We ran r2SCAN on SrBiO$_2$Br (Cmcm) and found that its O a-axis RMS displacement at 298 K is 0.091 Å, its root mean square displacement (RMSD) of O along the crystallographic b axis at 298 K is 0.123 Å, its root-mean-square displacement of oxygen along the c axis at 298 K is 0.089 Å, its Br a-axis RMS displacement at 298 K is 0.140 Å, its root mean square displacement (RMSD) of Br along the crystallographic b axis at 298 K is 0.135 Å and its root-mean-square displacement of bromine along the c axis at 298 K is 0.127 Å.
We ran M06-SX on ordered Mg$_{0.2}$Zn$_{0.8}$Se$_{0.2}$Te$_{0.8}$ (Imm2) (uniaxial [001] strain of -2.4%) and found that its calculated direct band gap is 2.381 eV.
We ran HSE06 with spin–orbit coupling on CB electrons in KBOC (K$_3$B$_6$O$_{10}$Cl) (R3m) and found that its S (300 K, doping 1e+18 cm⁻³) is -413 uV/K, its S (300 K, doping 1e+19 cm⁻³) is -222 uV/K and its S (300 K, doping 1e+20 cm⁻³) is -73 uV/K.
We ran HSE06 on the Zr$_2$Ni$_2$InSb (112) surface (I-42d) (2 Zr termination above 2 Ni, from the bulk band edges) and found that its surface ionization energy is 3.6 eV.
We ran the study of a defect in HSE06 (with r2SCAN's lattice and size correction) on Li-site Mg in LiGeSiN$_3$ (Cc) and found that its dopant donor level below the CBM (HSE06) is 0.59 eV, its HSE06 acceptor ionisation energy of the defect, measured from the top of the valence band is 4.87 eV and its deepest defect transition level measured from the nearer of the VBM and CBM (HSE06) is 0.59 eV.
When orthorhombic Rb2USe3S (Immm) is calculated with r2SCAN+rVV10, the energy spacing of the two uppermost valence bands is 0.17 eV.
We ran r2SCAN on Ba$_6$RhPd$_3$ (P2$_1$/c) and found that its average Bader charge of Ba is 1.05 e, its average Bader charge of Rh is -1.71 e and its average Bader charge of Pd is -1.52 e.
We ran r2SCAN on the NiAs-type iron mononitride (10-13) surface (remark: perhaps lowered by a distortion) and found that its specific surface energy is 1.9 J m-2.
We ran PET-OMAD-S (machine-learned potential) on HfTi$_4$MoN$_6$ (P4/mmm) and found that its enthalpy of formation is -1.7 eV/atom.
We ran r2SCAN on La2ScCu (P4mm) and found that its number of electrons in occupied 5d states per La atom is 2.5, its centroid of the occupied La 5d PDOS (E$_F$ = 0) is -1.05 eV, its number of electrons in occupied 4f states per La atom is 0.1, its centroid of the occupied La 4f PDOS (E$_F$ = 0) is -0.70 eV, its number of electrons in occupied 3d states per Sc atom is 1.8 and its centroid of the occupied Sc 3d PDOS (E$_F$ = 0) is -1.25 eV.
When BaSr$_3$Ni (I4mm) is calculated with r2SCAN+rVV10, the width of the photon-energy range with hyperbolic dispersion is 0.00 eV and the ⟨ε$_2$^inter⟩ (800–2500 nm) is 31.
When Bi$_8$S$_9$ (R-3m) is calculated with r2SCAN+rVV10, the DOS at the Fermi level (SOC included) is 0.08 per eV per atom.
When Co$_3$Cu$_5$ (Pmm2) is calculated with SevenNet-0 (machine-learned potential) (remark: without LO-TO splitting), the highest phonon wavenumber at q = 0 (without LO–TO splitting) is 229 cm^-1.
We ran r2SCAN on Y5O4F7 (Aea2) and found that its energy above the convex hull is 13 meV/atom, its cohesive energy is 6.66 eV/atom and its crystal density is 5.14 g/cc.
We ran r2SCAN on Ti$_6$In$_2$S (P-62m) and found that its elastic shear modulus is 49.6 GPa, its Young's modulus of elasticity is 130 GPa, its negative ratio of transverse to axial strain is 0.31, its crystal density is 5.84 g/cc, its bulk modulus (K) is 117 GPa and its universal elastic anisotropy index is 1.0.
When MgRh2AgB (P4/mmm) is calculated with PBEsol (remark: doubtful), the 300 K lattice-scattering resistivity in the basal plane is 43.20 μΩ·cm, the c-axis electron-phonon resistivity at 300 K is 34.07 μΩ·cm, the electron-phonon interaction constant lambda is 0.198 and the electronic MFP λ$_e$ (T = 300 K) is 16.37 nm.
We ran HSE06 on Li$_4$Ca$_3$Si$_2$N$_6$ (C2/m) and found that its calculated bandgap is 3.5 eV.
We ran r2SCAN on Ba20Al5Ru7O44 (Pm) and found that its spontaneous magnetization is 0.025 T and its spin polarisation at the Fermi level is -30 %.
We ran r2SCAN on Ba$_5$V$_3$O$_{12}$F (P6$_3$/m) and found that its K$_0$ is 66 GPa.
When Tl$_2$CdSnS$_4$ (I-42m) (at T = 300 K) is calculated with r2SCAN+rVV10, the phonon thermal conductivity (κ$_{ph}$) is 0.70 W/m-K, the κ$_L$ (isotopically pure) is 0.71 W/m-K, the phonon thermal conductivity for a grain size of 100 nm is 0.67 W/m-K, the lattice component of thermal diffusivity is 0.46 mm²/s, the volumetric specific heat at constant volume is 1.54 MJ/(m³ K) and the mode-heat-capacity-weighted average anharmonic linewidth as a percentage of frequency is 7.1.
We ran r2SCAN+rVV10 on ordered TlI$_{0.4}$Br$_{0.6}$ (C2/m) and found that its atomic volume is 38 Å³/atom.
We ran r2SCAN on La4Cu3Al (Pmm2) and found that its La 5d projected DOS at the Fermi level (states/eV per La atom) is 1.21, its La 4f projected DOS at the Fermi level (states/eV per La atom) is 0.12, its Cu 3d projected DOS at the Fermi level (states/eV per Cu atom) is 0.083 and its Al 3p projected DOS at the Fermi level (states/eV per Al atom) is 0.68.
When CsPOS$_2$ (Immm) is calculated with r2SCAN+rVV10, the electric field gradient (EFG) V$_{zz}$ at oxygen nuclei is 11.1 ×10²¹ V/m², the electric field gradient asymmetry η at the oxygen nucleus is 0.81, the magnitude of C$_Q$(O) is 6.88 MHz, the highest nuclear quadrupole resonance frequency of oxygen is 1.88 MHz, the electric field gradient (EFG) V$_{zz}$ at sulfur nuclei is 17.7 ×10²¹ V/m² and the electric field gradient asymmetry η at the sulfur nucleus is 0.31.
When Ba4TeSe2S (Imma) is calculated with HSE06, the calculated E$_g$ (direct) is 2.57 eV, the calculated band gap with SOC is 2.37 eV and the calculated SOC-corrected minimum direct gap is 2.37 eV.
When C$_{32}$H$_{30}$O$_8$S$_2$ (P-1) (P = 2 GPa) is calculated with PET-OMAD-S+D3(BJ) (machine-learned potential), the frequency of the lowest Γ-point optical mode (negative values denote imaginary frequencies) is 45.43 cm^-1.
We ran r2SCAN on ScTiNi$_2$Pt$_4$ (I4/mmm) and found that its atomic volume is 14 Å³/atom.
When CoNb$_2$Se$_6$ (C2/m) is calculated with r2SCAN+rVV10, the calculated bandgap is 0.0 eV.
When hexagonal PrRu3B2 (P6/mmm) is calculated with r2SCAN, the wavelength of the dip in R(λ) is 520 nm and the reflectance at the dip is 42 %.
When Ru$_2$CuAl$_6$ (C2/m) (P = 2.5 GPa) is calculated with r2SCAN, the atomic volume is 14 Å³/atom.
When MnIn$_2$SbO$_8$ (Cmmm) is calculated with r2SCAN+U, the electric field gradient (EFG) V$_{zz}$ at manganese nuclei is 4.87 ×10²¹ V/m², the electric field gradient asymmetry η at the manganese nucleus is 0.81, the magnitude of C$_Q$(Mn) is 38.9 MHz, the highest nuclear quadrupole resonance frequency of manganese is 10.6 MHz, the electric field gradient (EFG) V$_{zz}$ at indium nuclei is 4.12 ×10²¹ V/m² and the electric field gradient asymmetry η at the indium nucleus is 0.19.
We ran r2SCAN shifted to the HSE06 gap on monoclinic K2RuCl2F4 (C2/m) and found that its calculated excess of the optical onset over the energy gap is 1.42 eV, its lowest photon energy with direct absorption coefficient α$_{dir}$ ≥ 10 μm⁻¹ is 4.64 eV, its α$_{dir}$(589 nm) is 0.00 per μm and its photovoltaic efficiency limit of a 0.5 μm film from direct optical transitions is 2.4 %.
When FeB-type YPt (Pnma) is calculated with r2SCAN, the absorptive part of the interband relative permittivity at 0.5 eV is 38, the absorptive part of the interband relative permittivity at 0.75 eV is 38, the absorptive part of the interband relative permittivity at 1 eV is 38, the absorptive part of the interband relative permittivity at 1.25 eV is 28, the absorptive part of the interband relative permittivity at 1.5 eV is 15 and the absorptive part of the interband relative permittivity at 2 eV is 12.